Y6Pd2Li3Ag [No. 107]
functional: SCAN
remark: doubtful: it includes the strain energy of another functional's geometry
formation energy referenced to the P4/mmm phases of Y3PdAg2 and Y3PdLi2: -18.50 meV per atom